Computed values

LiNbO2 [P63/mmc]
functional: PET-OMat-S+D3(BJ) (machine-learned potential)
lowest q = 0 optical phonon frequency ν_opt (minus sign if imaginary): 64.81 cm^-1

Hg1 Pb5 S6 [P-3m1]
functional: PBEsol
lowest q = 0 optical phonon frequency ν_opt (minus sign if imaginary): 25.63 cm^-1

Cs1 Na2 Rb1 S2 [P4mm]
functional: vdW-DF2
lowest q = 0 optical phonon frequency ν_opt (minus sign if imaginary): 57.89 cm^-1

Cd1 S3 Se1 Zn3 [Pmm2]
functional: PBEsol
lowest q = 0 optical phonon frequency ν_opt (minus sign if imaginary): 50.15 cm^-1
one-third of the trace of the high-frequency dielectric tensor: 6.543
static refractive index n(0) averaged over directions: 2.558

Ta2WNi [P4/mmm]
functional: SevenNet-l3i5 (machine-learned potential)
lowest q = 0 optical phonon frequency ν_opt (minus sign if imaginary): 89.43 cm^-1

Al3 Cu1 Ga1 In1 O8 [R3m], -1.5% (0001) biaxial strain
functional: PET-MAD-S 1.6 (machine-learned potential)
lowest q = 0 optical phonon frequency ν_opt (minus sign if imaginary): 74.18 cm^-1

MnPtCo3Ni3 [Amm2]
functional: PET-OMat-S (machine-learned potential)
lowest q = 0 optical phonon frequency ν_opt (minus sign if imaginary): 108.8 cm^-1

Ge1 O1 Ti2 [R3m]
functional: HSE06
lowest q = 0 optical phonon frequency ν_opt (minus sign if imaginary): 99.48 cm^-1

As2 C2 Hf1 Zr3 [P3m1]
functional: PBEsol
lowest q = 0 optical phonon frequency ν_opt (minus sign if imaginary): 91.87 cm^-1
phonon-limited basal-plane resistivity at 300 K: 51.40 μΩ cm
c-axis electron-phonon resistivity at 300 K: 69.20 μΩ cm
electron-phonon coupling strength λ: 1.040
mean free path l_e of conduction electrons at 300 K: 2.518 nm

calcium zinc oxysulfide [P6_3mc]
functional: r2SCAN
lowest q = 0 optical phonon frequency ν_opt (minus sign if imaginary): 70.52 cm^-1

Cd1 O6 Zn5 [P3m1]
functional: r2SCAN
lowest q = 0 optical phonon frequency ν_opt (minus sign if imaginary): 34.91 cm^-1
Tr(κ_L)/3 at 300 K: 14.15 W/mK
lattice thermal conductivity κ_⊥ (normal to c) at 300 K: 17.72 W/mK
average lattice thermal conductivity of the isotopically pure crystal at 300 K: 15.20 W/mK

Al1 Ga5 N6 [P3m1]
functional: r2SCAN
lowest q = 0 optical phonon frequency ν_opt (minus sign if imaginary): 79.09 cm^-1
one-third of the trace of the high-frequency dielectric tensor: 5.248
static refractive index n(0) averaged over directions: 2.291
refractive index difference n_e − n_o: -0.005